Computed values

| compound | space group | theory | spin magnetisation [T] | experiment |
|---|---|---|---|---|
| Fe2GaMn | No. 123 | r²SCAN+SOC | 1.87 | - |
| NiPd5Zn2 | No. 55 | r²SCAN+SOC | 0.17 | - |
| Fe3NbTa2 | No. 123 | r²SCAN+SOC | 0.41 | - |
| dhcp Co | No. 194 | r²SCAN+SOC | 1.96 | Co (hcp, P63/mmc): saturation magnetisation 1.817 T |
| LaYFe4 | F-43m | r²SCAN+SOC | 0.91 | - |
| Li2MnS6V2 | No. 12 | r²SCAN+SOC | 0.43 | - |
| MnPtRhTi | No. 216 | r²SCAN+SOC | 1.04 | - |
| MnRh5Sc4 | No. 123 | r²SCAN+SOC | 0.34 | - |
| Ni5Zr | No. 65 | r²SCAN+SOC | 0.18 | - |
| PPd5V | No. 123 | r²SCAN+SOC | 0.25 | - |
| AlAuFe2 | No. 139 | r²SCAN+SOC | 1.14 | - |
| Ti2VZn | No. 123 | r²SCAN+SOC | 0.45 | - |
| Ni4Pt5 | No. 139 | r²SCAN+SOC | 0.45 | - |
| Ni6InAl | P4/mmm | r²SCAN+SOC | 0.22 | - |
| Co2Ga2Mn2NiRh | No. 115 | r²SCAN+SOC | 1.12 | - |
| FeCo5 | C2/m | r²SCAN+SOC | 2.10 | - |
| AlV7 | No. 166 | r²SCAN+SOC | 0.07 | - |
| Fe3MnP2 | No. 26 | r²SCAN+SOC | 1.22 | - |
| NiPd6Ag2 | Fmmm | r²SCAN+SOC | 0.17 | - |